DFT results

Calculations on monoclinic Ca₃Si₂As₄ [#14] with HSE06 yield a total magnetic moment of 0.00 μB per formula unit.

With r2SCAN, we obtain for TaV4N5 [C2] a total magnetic moment of 0.00 μB per formula unit.

With r2SCAN, we obtain for monoclinic Ga₂TiO₅ [#15] a total magnetic moment of 0.00 μB per formula unit.

With vdW-DF2, we obtain for MgInVCl6 [P312] (remark: another spin order may be lower) a total magnetic moment of 2.00 μB per formula unit.

With r2SCAN+rVV10, we obtain for CsGaSb3As [Pnma] a total magnetic moment of 0.00 μB per formula unit.

Calculations on rhombohedral BaAcScHfO₆ [#146] with r2SCAN yield a total magnetic moment of 0.00 μB per formula unit.

Calculations on orthorhombic TiRhCoCu [#47] with MS2 yield a total magnetic moment of 0.85 μB per formula unit.

With r2SCAN, we obtain for monoclinic Sr₂GdMoO₆ [#14] (remark: the magnetic order is undecided) a total magnetic moment of 8.0 μB per formula unit.

With r2SCAN+rVV10, we obtain for cubic RbNaTa₂O₆ [#225] a total magnetic moment of 0.00 μB per formula unit.

With PBE, we obtain for orthorhombic Sr₂SiS₄ [#40] a total magnetic moment of 0.00 μB per formula unit.

Calculations on tetragonal Sr₃Lu₂O₅Br₂ [#139] with PBE yield a total magnetic moment of 0.00 μB per formula unit.

Calculations on trigonal Co₃Pd₂Fe₃ [#156] with r2SCAN+rVV10 (remark: another spin order may be lower) yield a total magnetic moment of 14.90 μB per formula unit.

With r2SCAN, we obtain for rhombohedral Y₃TiFe₈ [#160] a total magnetic moment of 13.88 μB per formula unit.

With r2SCAN, we obtain for cubic NdCu₃Ni₄O₁₂ [#204] (remark: 4f moments left out) a total magnetic moment of 4.0 μB per formula unit.

With LDA, we obtain for orthorhombic ZrMoO₄ [#65] a total magnetic moment of 1.99 μB per formula unit.

Calculations on orthorhombic LuCoGaGe [#63] with r2SCAN yield a total magnetic moment of 0.00 μB per formula unit.

Calculations on LiEuTiO4 [Pbcm] with r2SCAN yield a total magnetic moment of 6.00 μB per formula unit.

Calculations on orthorhombic Gd₃PtAu₂In [#62] with PBE+U (remark: another spin order may be lower) yield a total magnetic moment of 21.95 μB per formula unit.

Calculations on cubic Co₇Sn [#225] with r2SCAN (remark: another spin order may be lower) yield a total magnetic moment of 11.67 μB per formula unit.

With r2SCAN, we obtain for tetragonal ScIrPt₂ [#123] a total magnetic moment of 0.00 μB per formula unit.

With r2SCAN, we obtain for triclinic Sr₂Cu(SeO₃)₃ [#2] a total magnetic moment of 0.00 μB per formula unit.

Calculations on hexagonal Mn₃FeO₈ [#186] with r2SCAN+U yield a total magnetic moment of 4.00 μB per formula unit.

With PBEsol+SOC, we obtain for MnZn6Ga6 [C2/m] (remark: another spin order may be lower) a total magnetic moment of 2.47 μB per formula unit.

Calculations on tetragonal KNiBrCl₂ [#123] with r2SCAN+rVV10 yield a total magnetic moment of 0.00 μB per formula unit.